Calculated properties

Compound; Space group; Method; Remark; Formation energy [eV/atom]; experimental value
trigonal La3MgGa2; P-3m1; r2SCAN; -; -0.46; -
PrY3V4O16; C222; r2SCAN; -; -3.27; -
monoclinic Cs2Ca2NpO6; C2/m; r2SCAN+U; -; -2.83; -
K2RuCl6; P-3m1; LDA; doubtful: it includes the strain energy of another functional's geometry; -1.37; -
orthorhombic BiOF (bismuth oxyfluoride); Pnma; r2SCAN+D4; -; -1.94; -
monoclinic Ga2ZrBr6; P2_1/c; r2SCAN+rVV10; -; -1.13; -
monoclinic TlFe3(CO3)4; C2; r2SCAN+U; -; -1.51; -
HfZr3Ga4; Cm; PBEsol; -; -0.66; -
cubic Fe3Si (triiron silicide); Fm-3m; RPA@PBEsol; doubtful: it includes the strain energy of another functional's geometry; -0.24; formation enthalpy -94.1 kJ/mol (298 K)
orthorhombic V5Mg; Cmmm; r2SCAN+D3(BJ)-ATM; -; 0.21; -
tetragonal HfZrAl6; I4/mmm; r2SCAN; -; -0.47; -
tetragonal TiNb5Sb2; P-4m2; r2SCAN; -; -0.36; -
tetragonal TlGe2Sb; I-42d; HSE06; -; 0.21; -
Rb2KCu3Bi2; R-3m; HSE06; doubtful: it includes the strain energy of another functional's geometry; -0.20; -
PbAl2HfO6; Amm2; SevenNet-l3i5 (machine-learned potential); -; -2.67; -
2H-NbTe2; P63/mmc; r2SCAN+rVV10; -; -0.54; -
tetragonal Zn4As2IBr; I-4; rev-vdW-DF2; -; -0.44; -
orthorhombic CoRuIr; Cmcm; r2SCAN; -; 0.05; -
MgB4; Pnma; HSE06; -; -0.15; formation enthalpy -105.1 kJ/mol (298 K)
LiGaTeS; Pna21; r2SCAN+rVV10; -; -0.92; -
rhombohedral Rb4HgP2; R-3m; r2SCAN; -; -0.46; -
monoclinic Ta6W; C2/m; SevenNet-l3i5 (machine-learned potential); -; -0.03; -
AgAuSe; C2/m; r2SCAN; -; -0.12; -
monoclinic RbKPbS2; C2/m; r2SCAN+rVV10; -; -0.99; -